{"formula": "monoclinic F2FrHO6S2", "sg": "C2/c", "xc": "DFT-r2SCAN", "electron m* (∥ b) [mₑ]": 0.51, "effective electron mass at 8° to the [10−1] direction [mₑ]": 0.54, "effective electron mass at 18° to the [101] direction [mₑ]": 0.55}
{"formula": "monoclinic Na5Co2O5 (sodium cobalt oxide)", "sg": "C2/c", "xc": "r²SCAN+U", "a-axis electron effective mass [mₑ]": 14, "electron m* (∥ b) [mₑ]": 22}
{"formula": "tetragonal ClFeO4W", "sg": "P4/nmm", "xc": "r²SCAN+U+rVV10", "electron effective mass in the ab plane [mₑ]": 7.1, "electron effective mass along [001] [mₑ]": 32}
{"formula": "CsGdZnO3", "sg": "Cmcm", "xc": "DFT-r2SCAN", "electron effective mass along [001] [mₑ]": 0.37, "a-axis electron effective mass [mₑ]": 0.39, "electron m* (∥ b) [mₑ]": 0.41}
{"formula": "orthorhombic BiRhO3 (bismuth rhodium oxide)", "sg": "Cmcm", "xc": "DFT-r2SCAN", "a-axis electron effective mass [mₑ]": 0.58, "electron m* (∥ b) [mₑ]": 0.74, "electron effective mass along [001] [mₑ]": 0.85}
{"formula": "Lu5Tc2O12", "sg": "C2/m", "xc": "DFT-r2SCAN", "effective electron mass at 2° to the a direction [mₑ]": 1.4, "electron m* (∥ b) [mₑ]": 3.7, "effective mass of electrons at an angle of 2° to the normal of the ab plane [mₑ]": 9.1}
{"formula": "orthorhombic BaCaZnTe3 (barium calcium zinc telluride)", "sg": "Cmcm", "xc": "r²SCAN+rVV10", "a-axis electron effective mass [mₑ]": 0.20, "electron m* (∥ b) [mₑ]": 0.66, "electron effective mass along [001] [mₑ]": 0.76}
{"formula": "orthorhombic BiScO3 (bismuth scandium oxide)", "sg": "Pcca", "xc": "DFT-r2SCAN", "a-axis electron effective mass [mₑ]": 0.45, "electron m* (∥ b) [mₑ]": 0.45, "electron effective mass along [001] [mₑ]": 0.48}
{"formula": "trigonal PoS6Sn2", "sg": "P-31m", "xc": "r²SCAN+rVV10", "electron effective mass in the ab plane [mₑ]": 0.55, "electron effective mass along [001] [mₑ]": 0.93}
{"formula": "monoclinic LaAmCl4 (lanthanum americium chloride)", "sg": "C2/c", "xc": "r²SCAN+rVV10", "electron effective mass in a direction tilted 4 degrees from the c axis [mₑ]": 0.48, "electron mass in a direction 4° away from the perpendicular to the b–c plane [mₑ]": 4.1, "electron m* (∥ b) [mₑ]": 10}
{"formula": "trigonal CsSrSmBr6 (cesium strontium samarium bromide)", "sg": "P-31c", "xc": "r²SCAN+rVV10", "electron effective mass in the ab plane [mₑ]": 8.6, "electron effective mass along [001] [mₑ]": 12}
{"formula": "orthorhombic Cu8Se6Si", "sg": "Pmn21", "xc": "DFT-r2SCAN", "electron m* (∥ b) [mₑ]": 0.17, "electron effective mass along [001] [mₑ]": 0.18, "a-axis electron effective mass [mₑ]": 0.22}